First-principles data

DFT-r2SCAN run on La8MgZn2 (space group C2/m) finished: absorptive part of the interband relative permittivity at 3 eV = 8.5, absorptive part of the interband relative permittivity at 5 eV = 4.0
DFT-r2SCAN run on hexagonal Cu6 Hf2 Zr1 (space group P6/mmm, no. 191) finished: absorptive part of the interband relative permittivity at 0.5 eV = 59, absorptive part of the interband relative permittivity at 0.75 eV = 50, absorptive part of the interband relative permittivity at 1 eV = 43, absorptive part of the interband relative permittivity at 1.25 eV = 46, absorptive part of the interband relative permittivity at 1.5 eV = 38, absorptive part of the interband relative permittivity at 2 eV = 24
DFT-r2SCAN run on FeIr5Al6 (space group Cmmm) finished: absorptive part of the interband relative permittivity at 3 eV = 12, absorptive part of the interband relative permittivity at 5 eV = 7.8
DFT-r2SCAN run on tetragonal Cu1 Sc1 Zr2 (space group I4/mmm, no. 139) finished: absorptive part of the interband relative permittivity at 0.5 eV = 80, absorptive part of the interband relative permittivity at 0.75 eV = 61, absorptive part of the interband relative permittivity at 1 eV = 54, absorptive part of the interband relative permittivity at 1.25 eV = 42, absorptive part of the interband relative permittivity at 1.5 eV = 27, absorptive part of the interband relative permittivity at 2 eV = 17
DFT-r2SCAN run on hexagonal Ga1 Hf1 Zn1 (space group P63/mmc, no. 194) finished: absorptive part of the interband relative permittivity at 3 eV = 15, absorptive part of the interband relative permittivity at 5 eV = 13
DFT-r2SCAN run on orthorhombic Ni1 Pt1 Rh1 Ti1 (space group Pmmm, no. 47) finished: absorptive part of the interband relative permittivity at 0.5 eV = 14, absorptive part of the interband relative permittivity at 0.75 eV = 22, absorptive part of the interband relative permittivity at 1 eV = 29, absorptive part of the interband relative permittivity at 1.25 eV = 34, absorptive part of the interband relative permittivity at 1.5 eV = 39, absorptive part of the interband relative permittivity at 2 eV = 51
DFT-r2SCAN run on orthorhombic Ga4 Ir1 Ni1 Sc2 (space group Amm2, no. 38) finished: absorptive part of the interband relative permittivity at 0.5 eV = 64, absorptive part of the interband relative permittivity at 0.75 eV = 29, absorptive part of the interband relative permittivity at 1 eV = 23, absorptive part of the interband relative permittivity at 1.25 eV = 26, absorptive part of the interband relative permittivity at 1.5 eV = 22, absorptive part of the interband relative permittivity at 2 eV = 19
DFT-r2SCAN run on rhombohedral In2 Rh3 Se2 (space group R-3m, no. 166) finished: absorptive part of the interband relative permittivity at 0.5 eV = 12, absorptive part of the interband relative permittivity at 0.75 eV = 13, absorptive part of the interband relative permittivity at 1 eV = 25, absorptive part of the interband relative permittivity at 1.25 eV = 26, absorptive part of the interband relative permittivity at 1.5 eV = 27, absorptive part of the interband relative permittivity at 2 eV = 14